Computed values

[r²SCAN] monoclinic Ca3PbTi4O12 [#6]: net magnetic moment = 0.00 μB/formula unit